{"compound": "tetragonal Y3S4", "space_group": "I4/mmm, #139", "method": "r2SCAN meta-GGA", "intensity reflection coefficient at 450 nm [%]": 18, "intensity reflection coefficient at 550 nm [%]": 13, "intensity reflection coefficient at 633 nm [%]": 10, "intensity reflection coefficient at 650 nm [%]": 9}
{"compound": "rhombohedral BaSr3Al8", "space_group": "R3m, #160", "method": "r2SCAN meta-GGA", "intensity reflection coefficient at 450 nm [%]": 56, "intensity reflection coefficient at 550 nm [%]": 56, "intensity reflection coefficient at 633 nm [%]": 63, "intensity reflection coefficient at 650 nm [%]": 64}